Simulation summary

Within r2SCAN, Mg2NbN3 (space group C2/m, #12) is found to have a niobium electric field gradient (Vzz) of -0.94 ×10²¹ V/m², a ηQ(Nb) of 0.23, a magnitude of CQ(Nb) of 7.26 MHz and a highest zero-field quadrupole resonance frequency of the Nb nuclei of 1.21 MHz.

Within SevenNet-l3i5 (machine-learned potential), RbClF2 (space group R-3m, #166) (remark: doubtful: it relaxed to a cell whose proportions differ from the given one's by over 8%) is found to have a lowest Γ-point phonon frequency excluding acoustic modes (imaginary reported as negative) of 47.89 cm-1.

Ti3GeO7 (space group P2_1/m, #11) was studied in r²SCAN+U, where its computed direct-gap volume deformation potential aV equals 0.65 eV and its bulk modulus under hydrostatic loading equals 147 GPa.

Within r²SCAN+rVV10, Zr5Pb2Te (space group Cmcm) is found to have a mass density of 9.03 g/cm³, an energy relative to competing phases of 29 meV per atom, a cohesive energy of 5.32 eV per atom and a Fermi-level density of states of 0.54 per eV per atom.

Within r2SCAN, La4AgIn12 (space group Im-3m, #229) is found to have a minimum Ag–In interatomic distance of 2.84 Å, a smallest indium–indium separation d_min of 3.13 Å and a minimum La–In interatomic distance of 3.41 Å.

Within r2SCAN, Sc2Mg2Hf (space group I4/mmm, #139) is found to have a real part of the dielectric constant at a wavelength of 633 nm of -7.5 and an absorptive part ε2 of the complex permittivity for 633 nm light of 21.

Ag3RhCl2F6 (space group C2/m, #12) was studied in r2SCAN, where its magnetic Curie temperature equals 51 K, its mean-field critical temperature equals 66 K, its Curie–Weiss θ equals 66 K and its magnon bandwidth W equals 39 meV.

TiTaAlC (space group P6_3mc, #186) was studied in r2SCAN, where its lattice parameter a equals 3.057 Å, its lattice parameter c equals 13.85 Å, its mass density equals 7.934 g/cm³, its mean NN distance equals 2.311 Å and its minimum nearest-neighbour distance for Al equals 2.858 Å.

ordered Al0.375In0.375Ga0.25P0.25As0.75 (space group Cm, #8) was studied in PBEsol, where its hole effective mass (harmonic mean over directions) equals 0.147 m0 and its excess enthalpy over a mechanical mixture of P3m1 In3GaPAs3 and P3m1 Al3GaPAs3 equals 1.118 meV per atom.

Zn4Ga2Al3 (space group P3m1, #156) was studied in r2SCAN, where its volume equals 15.9 Å³/atom.

β-tellurium trioxide was studied in r2SCAN, where its Frohlich parameter (hole) equals 4.4 and its Fröhlich α for electrons equals 1.4.

La3Pt8Sn3 (space group C2/m, #12) was studied in r2SCAN, where its avg. Bader vol. (La) equals 20.7 Å^3, its avg. Bader vol. (Pt) equals 22.5 Å^3 and its avg. Bader vol. (Sn) equals 18.2 Å^3.